formula; space group; functional; remark; result
Ba2IInO3; P4/nmm; r2SCAN; -; total magnetic moment 0.00 μB/formula unit
Eu3Ge4Ir4; I-43m; r2SCAN; the magnetic order is undecided; total spin moment per formula unit 0.00 μB
BaMg2O7Si2; C2/c; r2SCAN; -; total spin moment per formula unit 0.00 μB
Co2HfIr2TaZn2; P-4m2; r2SCAN; -; magnetic moment 0.00 μB per formula unit
alpha-Be3N2; -; r2SCAN; -; net moment m per formula unit 0.00 μ_B
Mn2S6Ti; C2/m; TM; other calculations of this phase find no net moment; net moment per formula unit 5.96 μB
CsCu3S3; P-62m; PBE; -; magnetic moment per formula unit 0.00 μB
Ag9Au2Sb; C2/m; r2SCAN; -; net moment 0.00 μB/formula unit
Hg2KNaSb2Te6; Pmn21; r2SCANh; -; total spin moment per formula unit 0.00 μB
CaCo2Zn2; I4/mmm; r2SCAN; -; magnetic moment 0.00 μB per formula unit
AsGe5HgSbSi2; Imm2; r2SCANh; -; magnetic moment per formula unit 0.00 μB
B2DyIr3; P6/mmm; r2SCAN; 4f moments left out; net moment m per formula unit 0.00 μ_B
NbCrPt2; P4/mmm; r2SCAN; -; total spin moment 2.02 μB/formula unit
vacancy-ordered double perovskite Cl6Cs2Te; -; r2SCAN+rVV10; -; net magnetic moment 0.00 μB per formula unit
EuCrO4; I41/amd; HSE06; -; total spin moment 7.00 μB per formula unit
Ba2O5Sc2; Pbam; HSE06; -; total spin moment 0.00 μB/formula unit